{"compound": "hexagonal TiPdGe", "space_group": "No. 189", "method": "MS-B86bl", "density of electronic states g(E) within roughly 0.2 eV on either side of the Fermi level [states/eV per atom]": 0.492}
{"compound": "orthorhombic Ag5Zn", "space_group": "No. 47", "method": "DFT (r2SCAN)", "density of electronic states g(E) within roughly 0.2 eV on either side of the Fermi level [states/eV per atom]": 0.234}